Q: What does r2SCAN+U+rVV10 give for FeF6 in C2/c?
A: The F–F nearest-neighbor distance is 1.40 Å and the minimum iron–fluorine bond distance d_min is 1.71 Å.

Task: estimate the DFT (r2SCAN) result for La3Ag2Al in P-3m1, #164.
Answer: minimum lanthanum–silver bond distance d_min 3.27 Å and minimum lanthanum–aluminum bond distance d_min 3.30 Å

Q: What does r2SCAN+rVV10 give for C16H19BrO3S in P-1, #2?
A: The minimum carbon–hydrogen bond distance d_min is 1.08 Å, the minimum carbon–oxygen bond distance d_min is 1.36 Å, the C–C nearest-neighbor distance is 1.37 Å, the minimum oxygen–sulfur bond distance d_min is 1.45 Å and the minimum carbon–bromine bond distance d_min is 1.91 Å.

Q: What does DFT (r2SCAN) give for NaCaTmF6 in P3, #143?
A: The minimum thulium–fluorine bond distance d_min is 2.24 Å, the minimum sodium–fluorine bond distance d_min is 2.28 Å and the minimum calcium–fluorine bond distance d_min is 2.37 Å.

Q: What does DFT (r2SCAN) give for ZnGa5Al4 in I4, #79?
A: The minimum zinc–gallium bond distance d_min is 2.53 Å, the minimum zinc–aluminum bond distance d_min is 2.63 Å and the minimum gallium–aluminum bond distance d_min is 2.65 Å.

Q: What does DFT (r2SCAN) give for Ti2VPd in P4/mmm?
A: The minimum titanium–vanadium bond distance d_min is 2.68 Å and the minimum titanium–palladium bond distance d_min is 2.75 Å.

Q: What does r2SCAN+rVV10 give for FrRbSb3 in Fmmm?
A: The Sb–Sb nearest-neighbor distance is 2.78 Å, the minimum rubidium–antimony bond distance d_min is 3.83 Å and the minimum francium–antimony bond distance d_min is 4.00 Å.

Task: estimate the r2SCAN+rVV10 result for Ba2CuPaS5 in Cmc21, #36.
Answer: minimum copper–sulfur bond distance d_min 2.27 Å, minimum protactinium–sulfur bond distance d_min 2.55 Å and minimum barium–sulfur bond distance d_min 3.00 Å

Q: What does DFT (r2SCAN) give for BaSc2O4 in C2/c, #15?
A: The minimum scandium–oxygen bond distance d_min is 2.01 Å and the minimum barium–oxygen bond distance d_min is 2.67 Å.

Task: estimate the r2SCAN+rVV10 result for ZrSbSe4 in C2/m, #12.
Answer: minimum zirconium–selenium bond distance d_min 2.70 Å and minimum antimony–selenium bond distance d_min 2.75 Å

Q: What does DFT (r2SCAN) give for LiBH2 in Cm, #8?
A: The minimum boron–hydrogen bond distance d_min is 1.25 Å and the minimum lithium–hydrogen bond distance d_min is 1.86 Å.

Q: What does DFT (r2SCAN) give for K2Pr2IrO7 in R-3c?
A: The minimum iridium–oxygen bond distance d_min is 1.93 Å, the minimum praseodymium–oxygen bond distance d_min is 2.27 Å and the minimum potassium–oxygen bond distance d_min is 2.68 Å.

Q: What does r2SCAN+rVV10 give for Cs2RbAs2Cl9 in P-3m1?
A: The minimum arsenic–chlorine bond distance d_min is 2.35 Å, the minimum cesium–chlorine bond distance d_min is 3.59 Å and the minimum rubidium–chlorine bond distance d_min is 3.62 Å.

Q: What does r2SCAN+rVV10 give for Sr3Pd2Sb4 in C2/m, #12?
A: The minimum palladium–antimony bond distance d_min is 2.57 Å, the minimum strontium–palladium bond distance d_min is 3.30 Å and the minimum strontium–antimony bond distance d_min is 3.38 Å.

Q: What does r2SCAN+rVV10 give for C9H14N3O10S3Sm in P-1?
A: The minimum hydrogen–oxygen bond distance d_min is 0.97 Å, the minimum hydrogen–carbon bond distance d_min is 1.09 Å, the minimum carbon–oxygen bond distance d_min is 1.25 Å, the minimum nitrogen–carbon bond distance d_min is 1.33 Å, the minimum carbon–sulfur bond distance d_min is 1.74 Å and the minimum samarium–oxygen bond distance d_min is 2.38 Å.

Task: estimate the DFT (r2SCAN) result for LiOsO2F2 in P21/c, #14.
Answer: minimum osmium–oxygen bond distance d_min 1.87 Å and minimum lithium–fluorine bond distance d_min 1.92 Å

Task: estimate the DFT (r2SCAN) result for Na2PaTaN4 in P2/m, #10.
Answer: minimum tantalum–nitrogen bond distance d_min 2.09 Å, minimum protactinium–nitrogen bond distance d_min 2.27 Å and minimum sodium–nitrogen bond distance d_min 2.55 Å

Q: What does r2SCAN+rVV10 give for Cu2SiTe3 in Fdd2, #43?
A: The minimum silicon–tellurium bond distance d_min is 2.51 Å and the minimum copper–tellurium bond distance d_min is 2.53 Å.

Q: What does r2SCAN+rVV10 give for C13H18ClNO2S in P-1, #2?
A: The minimum hydrogen–nitrogen bond distance d_min is 1.02 Å, the minimum carbon–hydrogen bond distance d_min is 1.08 Å, the C–C nearest-neighbor distance is 1.38 Å, the minimum oxygen–sulfur bond distance d_min is 1.44 Å and the minimum carbon–chlorine bond distance d_min is 1.82 Å.

Task: estimate the DFT (r2SCAN) result for TiCoNiCu in F-43m, #216.
Answer: minimum cobalt–copper bond distance d_min 2.49 Å, minimum titanium–cobalt bond distance d_min 2.49 Å and minimum titanium–nickel bond distance d_min 2.49 Å

Q: What does r2SCAN+rVV10 give for Ba4Bi5As2 in P2/m, #10?
A: The As–As nearest-neighbor distance is 2.47 Å, the minimum bismuth–arsenic bond distance d_min is 3.16 Å, the Bi–Bi nearest-neighbor distance is 3.20 Å and the minimum barium–arsenic bond distance d_min is 3.46 Å.

Task: estimate the r2SCAN+rVV10 result for Ba4GaAs4 in P42/nmc.
Answer: minimum gallium–arsenic bond distance d_min 2.52 Å and minimum barium–gallium bond distance d_min 3.26 Å

Q: What does DFT (r2SCAN) give for MoMnRuAl in F-43m?
A: The minimum manganese–aluminum bond distance d_min is 2.64 Å, the minimum molybdenum–manganese bond distance d_min is 2.64 Å and the minimum molybdenum–ruthenium bond distance d_min is 2.64 Å.

Task: estimate the r2SCAN+rVV10 result for C12H11Cl2N5O2 in P-1, #2.
Answer: minimum hydrogen–nitrogen bond distance d_min 1.02 Å, minimum carbon–hydrogen bond distance d_min 1.08 Å, minimum carbon–oxygen bond distance d_min 1.22 Å, minimum carbon–nitrogen bond distance d_min 1.29 Å, C–C nearest-neighbor distance 1.38 Å and minimum carbon–chlorine bond distance d_min 1.72 Å

Task: estimate the DFT (r2SCAN) result for Mg2IrPt in Fm-3m, #225.
Answer: minimum magnesium–iridium bond distance d_min 2.69 Å and minimum magnesium–platinum bond distance d_min 2.69 Å

Task: estimate the DFT (r2SCAN) result for Pd2Pt3Ga2 in C2/m, #12.
Answer: minimum palladium–gallium bond distance d_min 2.55 Å and minimum platinum–gallium bond distance d_min 2.55 Å

Task: estimate the DFT (r2SCAN) result for AcPd4Cd in F-43m, #216.
Answer: Pd–Pd nearest-neighbor distance 2.72 Å, minimum palladium–cadmium bond distance d_min 3.21 Å and minimum actinium–palladium bond distance d_min 3.22 Å

Task: estimate the DFT (r2SCAN) result for Pt2ZnIn2 in P-3m1.
Answer: minimum platinum–zinc bond distance d_min 2.67 Å and minimum platinum–indium bond distance d_min 2.76 Å

Task: estimate the r2SCAN+rVV10 result for Ag2CdSiTe4 in I-42m, #121.
Answer: minimum silicon–tellurium bond distance d_min 2.53 Å, minimum silver–tellurium bond distance d_min 2.75 Å and minimum cadmium–tellurium bond distance d_min 2.86 Å

Task: estimate the DFT (r2SCAN) result for Ca2GeSiN4 in I-4, #82.
Answer: minimum silicon–nitrogen bond distance d_min 1.76 Å, minimum germanium–nitrogen bond distance d_min 1.86 Å and minimum calcium–nitrogen bond distance d_min 2.40 Å

Task: estimate the DFT (r2SCAN) result for Ba2Au3Zn4Bi in P-4m2, #115.
Answer: minimum gold–zinc bond distance d_min 2.59 Å, minimum zinc–bismuth bond distance d_min 2.83 Å and minimum barium–zinc bond distance d_min 3.48 Å

Q: What does DFT (r2SCAN) give for Ti2SiAs3 in P-4m2, #115?
A: The minimum silicon–arsenic bond distance d_min is 2.49 Å and the minimum titanium–arsenic bond distance d_min is 2.68 Å.